[MACE-MPA-0 (machine-learned potential)] ZrNb2CrC4 [R3m]: unit cell volume (hexagonal axes, Z = 3) = 264.3 Å³
[AM05] tetragonal AgCaAsS4 [#82]: unit cell volume (Z = 2) = 352.2 Å³
[PET-MAD-S 1.6 (machine-learned potential)] monoclinic Ba2Ag2Zn4GaPb [#5]: cell volume V (20 atoms) = 479.9 Å³
[GGA-PBEsol] orthorhombic NiBe3Al2 [#63]: conventional cell volume (Z = 4) = 247.7 Å³
[GGA-PBEsol] tetragonal Al5P4As [#119]: unit-cell volume = 418.7 Å³, number of formula units Z = 2, volume per atom = 20.93 Å³
[r²SCAN] tetragonal SrAgGe3 [#107]: unit-cell volume (Z = 2) = 219.7 Å³
[HSE] orthorhombic Ir2Ni [#71]: unit cell volume (6 atoms) = 77.13 Å³
[GGA-PBEsol] trigonal Ta2WNb3C3N3 [#157]: unit cell volume = 126.6 Å³, number of formula units Z = 1, volume per atom = 10.55 Å³